{"compound": "amorphous Al2HfO5", "system": "Na_i center, mean over sites", "method": "DFT-HSE06", "remark": "this method failed its lab check; a learned potential made the glass; the carrier often lies away from the defect", "transition level above valence band (+1/0) [eV]": 5.15, "transition level below conduction band (+1/0) [eV]": 0.58}
{"compound": "cubic CaS(100) grown on cubic Ge(100)", "method": "r²SCAN+rVV10", "work of separation [J/m²]": 0.948, "shortest distance across [Å]": 2.51, "interface dipole [eV]": -1.85}
{"compound": "PbTmInCl6", "space_group": "P-31c", "method": "r²SCAN+rVV10 shifted to the HSE06 gap", "refractive index at 589 nm (across c)": 1.98, "refractive index at 589 nm (along c)": 1.93}
{"compound": "In3AlSb4", "space_group": "P-43m", "method": "DFT-r2SCAN", "Frohlich mass (hole) [m_e]": 0.37, "Frohlich mass (electron) [m_e]": 0.039}
{"compound": "cubic NaIr4P12", "space_group": "Im-3", "method": "DFT-r2SCAN", "mean Bader charge (Na) [e]": 0.86, "mean Bader charge (Ir) [e]": -0.12, "mean Bader charge (P) [e]": -0.03}
{"compound": "CuPt-ordered InGaP2", "space_group": "R3m", "system": "V_In center", "method": "r²SCAN with HSE06 band edges", "unpaired electrons (charge +1)": 0.00, "unpaired electrons (charge -1)": 0.00, "unpaired electrons (charge -2)": 1, "unpaired electrons (charge -3)": 0.00}
{"compound": "MgZr2Ti", "space_group": "P4/mmm", "method": "DFT-r2SCAN", "remark": "metallic, and in good metals electrons carry most of the heat", "electronic thermal conductivity by Wiedemann Franz at 300 K [W/(m K)]": 15, "bulk over shear modulus": 1.90, "longitudinal sound speed [km/s]": 5.14, "transverse sound speed [km/s]": 2.86, "mean sound speed [km/s]": 3.19, "Debye temperature [K]": 340, "minimum lattice thermal conductivity [W/(m K)]": 0.78}
{"compound": "hexagonal Sc3AlN2", "space_group": "P6_3/mmc", "method": "Boltzmann equation in the hybrid HSE06", "share of the lattice thermal conductivity that is tunnelling between modes at 300 K by the Boltzmann equation in HSE06 [%]": 1.89, "mean width of the phonons, as a share of their frequency, in HSE06 at 300 K [%]": 2.3}
{"compound": "cubic Laves phase ZrW2(110) grown on rhombohedral BiFeO3(11-20)", "method": "r²SCAN+rVV10", "remark": "this method failed a lab check: work of separation", "work of separation [J/m²]": 4.45}
{"compound": "cinnabar-type mercury(II) oxide", "method": "r²SCAN+rVV10 shifted to the HSE06 gap", "computed onset above band gap [eV]": 0.33, "onset of direct absorption at 10 per μm [eV]": 3.66, "direct absorption at 589 nm [per μm]": 0.00, "efficiency of an ideal solar cell 0.5 μm thick by direct absorption [%]": 7.6}
{"compound": "orthorhombic Ni2FeO2(BO3)", "space_group": "Pbam", "method": "r²SCAN+U", "electron density of states mass [m_e]": 4.9, "effective density of conduction states at 300 K [per cm³]": 2.7e+20, "distance to the next conduction band of its spin [eV]": 0.00, "distance to the conduction bottom of the other spin [eV]": 1.49, "hole mass [m_e]": 1.8, "hole density of states mass [m_e]": 2.3}
{"compound": "Ca3Ni4Sn2", "space_group": "C2/m", "method": "DFT-r2SCAN", "reflectance (450 nm) [%]": 48, "reflectance (550 nm) [%]": 47, "reflectance (633 nm) [%]": 51, "reflectance (650 nm) [%]": 51}
{"compound": "tetragonal Y2MgCoC", "space_group": "P4/mmm", "method": "DFT-r2SCAN", "bulk modulus [GPa]": 85}
{"compound": "Zn5Se4S", "space_group": "P3m1", "method": "DFT-r2SCAN", "largest shear thickness coupling k2 [%]": 0.2, "largest clamped film e31f [C/m²]": 0.09, "largest harvesting figure [GPa]": 0.09}
{"compound": "monoclinic MgRhF6", "space_group": "C2/m", "method": "r²SCAN+rVV10", "site moments (Rh) [μB]": 0.57}
{"compound": "tetragonal Mg2Tc", "space_group": "P4/nmm", "method": "DFT-r2SCAN", "shear modulus [GPa]": 54, "Young's modulus [GPa]": 130}